Calculated properties

* strontium thiogallate (SrGa2S4) in I-4, #82: HSE06 hybrid DFT calculated band gap 4.0 eV [measured: SrGa2S4 (orthorhombic, Fddd): band gap 4.4 eV]